compound  space group  method  remark  magnetic moment [μB/formula unit]
Ba5Ta4O15  P-3m1  r2SCAN  -  0.00
orthorhombic LiCu2PS4  #31  r2SCAN  -  0.00
rhombohedral CdIrF6  #148  SCAN+rVV10  -  1.00
TiAu3  Pm-3m  r2SCAN+rVV10  another spin order may be lower  2.01
monoclinic Ba2CrO4  #14  HSE06  the magnetic order is undecided  1.00
Zr2TcCo  Fm-3m  r2SCAN  -  0.00
orthorhombic PtSiSb  #61  r2SCAN+rVV10  -  0.00
V2MoS2Se4  P3m1  r2SCAN+rVV10  other calculations of this phase find no net moment  2.00
monoclinic IrTeI  #12  r2SCAN+rVV10  -  0.00
MoPt2-type VPt2  Immm  vdW-DF3-opt2  -  0.00
Lu2Y6N7  Fm-3m  r2SCAN+rVV10  -  0.00
tetragonal Co2Ge3Se8  #82  r2SCAN  -  0.00
monoclinic Sr3PtTe4  #11  r2SCAN  -  0.00
hexagonal GdPdCd  #189  PBEsol  -  7.21
tetragonal Na2FeAuAs2  #115  r2SCAN  -  0.00
La3In4Ge  I4/mcm  PBE  -  0.00
orthorhombic copper germanate  #51  optB88-vdW  doubtful: the run may have ended in a false, metastable or unconverged electronic or spin state  0.00
CuMg23Cd7InO32  P1  r2SCANh  -  0.00
orthorhombic WO(PO4)  #33  r2SCAN+U  -  1.00
CdMn2GeO6  P-3m1  PBEsol  another spin order may be lower  6.87
tetragonal TbFe2B2  #139  PBEsol  other calculations of this phase find no net moment  7.04
trigonal Nb2Ru7Co  #156  r2SCAN  another spin order may be lower  1.33
monoclinic Rh4Ni  #12  r2SCAN  another spin order may be lower  1.21
rhombohedral In3Se4  #166  rev-vdW-DF2  -  0.00
SrTl4  I4/mmm  r2SCAN  -  0.00
layered perovskite BaLa4Ti4O15  -  r2SCAN  -  0.00
cubic Rb2NaYBr6  #225  r2SCAN+rVV10  -  0.00
tetragonal KSm3Cu8Si8  #123  r2SCAN  4f moments left out  0.00
cubic TiCoSn  #216  HSE06+D3  in its own antiferromagnetic order  0.00
cubic NbRh3  #221  r2SCAN  -  0.00
orthorhombic SnTa2O6  #62  r2SCAN  -  0.00
tetragonal ZrPd2  #139  r2SCAN  -  0.00